Within r2SCAN+rVV10, amorphous In86Zn14 oxide (remark: a learned potential made the glass) is found to have a harmonic specific heat at 100 K of 0.173 J/(g K), a harmonic specific heat at 150 K of 0.248 J/(g K), a harmonic specific heat at 200 K of 0.304 J/(g K), a harmonic specific heat at 250 K of 0.344 J/(g K), a harmonic specific heat at 300 K of 0.372 J/(g K) and a harmonic specific heat at 400 K of 0.406 J/(g K).